[r2SCAN meta-GGA] V15WFe4 (space group P4/mmm): total spin moment per formula unit = 0.97 μB
[r²SCAN0] Br32Ca16Cs15I16Ni (space group Cm) (remark: the magnetic order is undecided): total spin moment per formula unit = 1.00 μB
[r2SCAN meta-GGA] Hf3N2Zr5 (space group Ibam): total spin moment per formula unit = 0.00 μB
[DFT (PBEsol)] Fe2GeNi9 (space group P4/mmm) (remark: another spin order may be lower): total spin moment per formula unit = 10.11 μB